First-principles data

| Formula | Symmetry | Theory | Result |
|---|---|---|---|
| antifluorite Rb$_{2}$Te | Fm$\bar{3}$m, No. 225 | PBE0@PBE | calculated smallest direct gap 3.642 eV |
| TaWCo$_{6}$ | P$\bar{6}$m2, No. 187 | GGA-PBEsol | resistivity at 300 K 14.8 μΩ cm |